| Compound | Symmetry | Method | Total solar absorptance of an opaque surface [%] | Luminous transmittance of a 10 nm thick film [%] | Width of the energy range where the principal components of Re ε differ in sign [eV] | Mean imaginary part of the interband dielectric function from 800 to 2500 nm |
|---|---|---|---|---|---|---|
| CaAc2InN | P4/mmm, no. 123 | r2SCAN+rVV10 | 54 | 30 | 0.00 | 20 |